Calculated properties

According to r2SCAN meta-GGA, MnFeIrGe [Pmn21, orthorhombic] has a number of electrons in occupied 4s states per Ge atom of 1.4, a Ge 4s-band center vs. EF (occupied states) of -10.35 eV, a number of electrons in occupied 4p states per Ge atom of 3.2 and a Ge 4p-band center vs. EF (occupied states) of -5.00 eV. According to r²SCAN+rVV10 with HSE06 band edges, Fm-3m CaTe(100) on P212121 KAs(001) has a barrier height for holes going from CaTe to KAs of -1.06 eV and a barrier height for electrons going from KAs to CaTe of -0.380 eV. According to r2SCAN meta-GGA, WMn2B4 [Immm] has a magnitude of ms(Mn) with SOC of 2.17 μB and a total spin magnetization with SOC of 4.21 μB per formula unit. According to r²SCAN with HSE06 band edges, the Mg vacancy in ordered MgSe0.2S0.8 [I4/mmm, tetragonal] (position 2a, x/a = 0, y/b = 0, z/c = 0) has a 0–0 transition energy for electron capture starting from charge state -1 of 2.41 eV, a Franck–Condon shift for electron capture at charge -1 of 0.53 eV, an average phonon energy for electron capture in charge state -1 of 37 meV, a lower bound on the Huang–Rhys factor S for electron capture in charge state -1 of 14.2, a classical CC-diagram barrier to nonradiative electron trapping by a defect of charge -1 of 1.68 eV and a PL peak position for radiative electron capture by the -1 charge state of 1.88 eV.